Calculated properties

Sc$_4$PtAl [F$\bar{4}$3m, #216] was studied in r²SCAN, where its total spin moment (SOC included) equals 0.72 μB per formula unit. Within HSE, CsPCl$_4$ [C2/m, #12] is found to have a calculated smallest valence-to-conduction band separation at the same k-point of 4.61 eV and a calculated energy gap including spin-orbit interaction of 4.45 eV. Bi$_2$TeS$_2$ [R3m, #160] was studied in r2SCAN+rVV10, where its pressure shift rate of the highest-frequency vibrational mode equals 4.1 cm-1/GPa, its mode Grüneisen parameter of the highest-frequency phonon equals 0.53, its lowest mode Grüneisen constant from 50 cm-1 upwards equals -0.11 and its bulk modulus of elasticity equals 31 GPa. Li2AlF6 [P42/mnm] was studied in r²SCAN, where its magnetization equals 0.13 T and its spin polarization at the Fermi level equals -100 %. Within r²SCAN, Y$_{12}$Cu$_5$Bi [Immm, #71] is found to have a total magnetic moment per atom of 0.05 μ_B/atom. Rb$_3$BS$_3$ [P2$_1$/c, #14] was studied in r2SCAN+rVV10 and r2SCAN, where its strongest infrared line wavenumber equals 802 cm-1, its infrared intensity I$_{IR}$ of the strongest IR-active phonon equals 614 km/mol, its infrared intensity sum equals 1948 km/mol and its highest polar LO phonon frequency equals 832 cm-1. Within r²SCAN, YZr [Pbcm, #57] is found to have a modulus of elasticity in shear of 28 GPa and a tensile modulus of 72 GPa. Within r²SCAN, CsZn2In2F7 [R32] is found to have an electron DOS mass m$_{de}$ of 2.9 m_e, a N$_C$ (300 K) of 1.3e+20 cm⁻³, an energy separation to the next conduction band of 1.62 eV, a m$_h$ of 0.71 m_e, an effective hole mass for density of states calculations of 0.78 m_e and a hole effective density of states (Nv) at 300 K of 1.7e+19 cm⁻³. Within r²SCAN, LaPt2Al5 [Immm] is found to have a modulus of elasticity in shear of 60 GPa and a tensile modulus of 152 GPa. Zr$_3$Fe$_8$Al [R3m, #160] was studied in r²SCAN, where its N(E$_F$) equals 0.47 per eV per atom. CaAl$_2$SiO$_6$ [C2, #5] was studied in r²SCAN, where its refractive index with the optical electric field at polar angle 67° from the z-axis and azimuthal angle 180° from the x-axis equals 1.712, its n$_b$ equals 1.722 and its refractive index with the optical electric field at polar angle 23° from the z-axis and azimuthal angle 0° from the x-axis equals 1.746. In experiments on CaAl2SiO6 (clinopyroxene, C2/c), the refractive index is 1.735 (at 589 nm, greatest principal value). ε1-Cu3Ge [Pmmn] (-0.5% uniaxial strain along [001]) was studied in r²SCAN, where its lowest zone-centre optic mode frequency (negative when imaginary) equals 105.3 cm-1. Ta(111) on top of rhombohedral Al$_2$O$_3$(0001) was studied in r2SCAN+rVV10, where its shortest interatomic distance across the interface equals 2.29 Å and its interface dipole equals 1.02 eV. Within r²SCAN, ScZnGaGe [Pmmm] is found to have an absorption cross section per particle volume (C$_{abs}$/V) for a small sphere immersed in water, 400 to 700 nm of 12 μm²/μm³ and an absorption cross section per particle volume (C$_{abs}$/V) for a small sphere immersed in water, 700 to 1350 nm of 3.9 μm²/μm³. Within r²SCAN, Ga5AlSb5As [P3m1] (remark: without LO-TO splitting) is found to have a maximum zone-center phonon frequency (no LO-TO splitting) of 325 cm-1. Within r²SCAN, Mg$_6$AgAu [P$\bar{6}$m2, #187] is found to have a N(E$_F$) including spin-orbit coupling of 0.29 per eV per atom.